Computed values

Crystal; Symmetry; Theory; Gain of a non-collinear order over the lowest collinear one [meV per magnetic atom]; Gain of a non-collinear order with the crystal held [meV per magnetic atom]; Gain of a non-coplanar order over the lowest flat or collinear one [meV per magnetic atom]; Gain of the lowest order found, collinear or not, over the try's own [meV per magnetic atom]; Angle between the nearest spins that lie on no one line [°]; Net moment per magnetic atom with spins free to turn [μB]
GaIn4Fe6MnO18; Pnnm, #58; r2SCAN+U+rVV10; 12.0; 13.5; 0.0; 12.0; 127; 0.42